DFT results

NaTi2Se3 (space group P-3m1), double counting: fixed, kelvin: 600 / PBEsol+DMFT at 600 K with a fixed double counting / magnetic ions' share of the states at the poorer edge of the gap by DMFT, taken as 0 if there is no gap or a wide band sets it 0.0 %
orthorhombic chromous orthosilicate (space group Fddd, #70), double counting: following, kelvin: 600 / PBEsol+DMFT at 600 K / magnetic ions' share of the states at the poorer edge of the gap by DMFT, taken as 0 if there is no gap or a wide band sets it 81 % / mean lasting moment of the Cr atoms by DMFT 3.9 μB